1. tetragonal PtRh2Ru in #119: PBEsol+DMFT largest lasting moment of a d shell in the paramagnet 0.201 μB, largest instantaneous moment of a d shell 1.628 μB, mass enhancement of the quasiparticles 1.200
2. Cu2AsPO7 in Cm: r²SCAN shifted to the HSE06 gap onset of direct absorption at 1 per μm 4.27 eV, theoretical onset above band gap 0.09 eV, onset of direct absorption at 10 per μm 4.34 eV, direct absorption at 589 nm 0.00 per μm, efficiency of an ideal solar cell 0.5 μm thick by direct absorption 0.0 %